DFT results

- Ga₅P₄As in #119: AM05 cell volume 420.5 Å³, number of formula units Z 2
- SrSnO₃ in #74: r²SCAN conventional cell volume 266.7 Å³, number of atoms in the cell 20, volume per atom 13.34 Å³